DFT results

* MnP-type ZrTe in Pnma: r2SCAN percent change of axes for 1 percent of volume (a) 0.25, percent change of axes for 1 percent of volume (b) 0.43, percent change of axes for 1 percent of volume (c) 0.32
* orthorhombic LaNiIn$_{4}$ in Cmcm, orthorhombic: r2SCAN percent change of axes for 1 percent of volume (a) 0.30, percent change of axes for 1 percent of volume (b) 0.36, percent change of axes for 1 percent of volume (c) 0.34
* Ba3Fe3NbSi2O14 in P321: r2SCAN+U percent change of axes for 1 percent of volume (a) 0.39, percent change of axes for 1 percent of volume (c) 0.22